Computed values

HSE predicts that F-43m AlP(100) on F-43m ZnS(100), fit 2 (remark: this method missed its lab check) has a barrier height for electrons going from the substrate to the film of -0.83 eV.